DFT results

Compound  Symmetry  Theory  Result
CuScO₂  Pna2₁, no. 33  GGA-PBEsol  conventional cell volume 180.5 Å³; number of formula units Z 4
Ti₂PtLiIn₂  P6̄m2, no. 187  GGA-PBEsol  conventional cell volume (Z = 1) 102.0 Å³; volume per atom 17.00 Å³
RbCdRuBr₆  C2, no. 5  r2SCAN+rVV10  conventional cell volume (Z = 4) 1177 Å³
Mn₃InAl₅  P4/nmm, no. 129  r²SCAN  conventional cell volume (Z = 4) 556.9 Å³
CaAuLi  Imm2, no. 44  OFR2  conventional cell volume 255.8 Å³; number of formula units Z 4; volume per atom 21.31 Å³
Ca3In2Ga3  Cmcm  r²SCAN  conventional cell volume (32 atoms) 786.2 Å³
TaS₂H  R3m, no. 160  r2SCAN+D3(BJ)  conventional cell volume (hexagonal axes, Z = 3) 180.2 Å³
HgSiS  Pmn21  GGA-PBEsol  conventional cell volume 122.7 Å³; number of formula units Z 2
KScRu2O6  P4/mmm  AM05  conventional cell volume (10 atoms) 113.4 Å³; volume per atom 11.34 Å³
Ti₂MoGe₂  C2/m, no. 12  HSEsol  conventional cell volume (10 atoms) 157.2 Å³
ZrAg5  P-62m  HSE06  conventional cell volume (6 atoms) 109.4 Å³; volume per atom 18.23 Å³
LaRh₂Ir  R3̄m, no. 166  r²SCAN  conventional cell volume (hexagonal axes, Z = 9) 657.4 Å³; volume per atom 18.26 Å³